Measurements on Sn (white, normal state) yield a Sommerfeld coefficient of 1.7 mJ/(mol K²).
Measurements on U0.85La0.15Al2 (Fd-3m, MgCu2 type (C15), spin-fluctuation enhanced, fit including T^3 ln T term) yield a Sommerfeld coefficient of 238 mJ/(mol K²).
Measurements on Ti (hex) yield a Sommerfeld coefficient of 3.5 mJ/(mol K²).
Measurements on CeAl3 (P63/mmc, SnNi3 type, C_M/T extrapolated to 0 K, heavy fermion) yield a Sommerfeld coefficient of 1620 mJ/(mol K²).